First-principles data

tetragonal F4 K1 Y1 (space group P4/mmm) was studied in r2SCAN+rVV10, where its cell volume V (6 atoms) equals 89.58 Å³.
Be2CdZn2Te5 (space group I-4m2) was studied in PBEsol, where its cell volume V (Z = 2) equals 532.3 Å³.
Within PET-OMAD-S (machine-learned potential), rhombohedral La2 Y3 (space group R-3m) is found to have a cell volume V (hexagonal axes) of 482.7 Å³ and a number of formula units Z of 3.
zinc-blende HfN was studied in PBEsol, where its cell volume V (Z = 4) equals 114.8 Å³ and its volume per atom equals 14.35 Å³.